First-principles data

Compound  Space group  System  Functional  Result
Ba2OsN2  I4/mmm  -  ωB97X  atomic volume 23.7 A^3/atom
V10BaS16  P-1, no. 2  -  r2SCAN  elastic tensor component C45 0.0 GPa; elastic tensor component C46 -0.2 GPa; elastic tensor component C56 9.7 GPa
NiV2  Fmmm, no. 69  -  PBEsol  softest optical mode frequency at q = 0 (negative if unstable) 141.8 cm⁻¹
LiPd7  Fm-3m, no. 225  on the lattice of Pd7Ni  PBEsol  softest optical mode frequency at q = 0 (negative if unstable) 99.21 cm⁻¹
C3H12BN  P21/c  -  r²SCAN+rVV10  electron effective mass along an axis tilted 6 degrees from [10−1] 1.5 m_e; conduction-band effective mass along b 1.8 m_e; electron effective mass along an axis tilted 7 degrees from [101] 3.1 m_e
Zn3NiBa4  Pmm2, no. 25  -  r2SCAN  unscreened Drude ħω_p 2.73 eV; lowest principal unscreened plasma frequency 1.90 eV; lowest plasmon energy 7.15 eV; plasmonic FOM (−Re ε/Im ε) at 633 nm 0.58; solar energy absorption of an opaque layer 39 %; daylight transmittance of a 10 nm film 42 %
Au2ScCa  P4/mmm, no. 123  -  r2SCAN  compression modulus 77 GPa
CoHgKCl6  C2, no. 5  -  r²SCAN+U+rVV10  formation energy -1.04 eV/atom
AuHfF6  Fm-3m, no. 225  -  LDA  N(E) within ~0.2 eV of E_F 0.709 states/eV per atom
In2(C2O4)(SeO3)2·4H2O  P-1, no. 2  -  r²SCAN+rVV10  electric field gradient V_zz at In -5.12 ×10²¹ V/m²; (V_xx − V_yy)/V_zz at the In site 0.59; modulus of the indium nuclear quadrupole coupling e²Qq/h 95.5 MHz; highest nuclear quadrupole resonance frequency of indium 15.5 MHz; electric field gradient V_zz at C 3.85 ×10²¹ V/m²; (V_xx − V_yy)/V_zz at the C site 0.31
Zn2OS  I-42d, no. 122  at 300 K  r2SCAN  phonon thermal conductivity (κ_ph) 21 W m-1 K-1; lattice thermal conductivity κ_pure of isotopically pure material 22 W m-1 K-1; lattice thermal conductivity at a grain size of 100 nm 8.2 W m-1 K-1; thermal diffusivity α (lattice only) 9.0 mm²/s; heat capacity at constant volume (C_v) 2.34 MJ/(m³ K); heat-capacity-weighted relative anharmonic linewidth (% of phonon frequency) 1.4
Au2Pd3Mg4  C2/m, no. 12  -  r2SCAN  per-atom electron population of the occupied Pd(4d) states 9.6; centroid of the occupied Pd 4d PDOS (E_F = 0) -2.78 eV; per-atom electron population of the occupied Au(5d) states 9.8; centroid of the occupied Au 5d PDOS (E_F = 0) -5.11 eV
B3N2P  Fmm2, no. 42  -  GFN1-xTB (tight binding)  softest optical mode frequency at q = 0 (negative if unstable) -180.6 cm⁻¹
RaGd2Si3O10  P21/m  -  r2SCAN  energy above hull (E_hull) 0.0 meV per atom; crystal binding energy relative to isolated atoms 6.62 eV/atom; theoretical density 5.78 g/cm3; formation energy per atom including spin-orbit coupling -3.379 eV/atom
Ga3InN3As  P3m1, no. 156  -  PET-OMat-S (machine-learned potential)  softest optical mode frequency at q = 0 (negative if unstable) 59.41 cm⁻¹
Ga2ZnRh4Y  P4/mmm, no. 123  -  r2SCAN  Bader partial charge averaged over Y sites 1.61 e; Bader partial charge averaged over Rh sites -0.72 e; Bader partial charge averaged over Zn sites 0.47 e; Bader partial charge averaged over Ga sites 0.40 e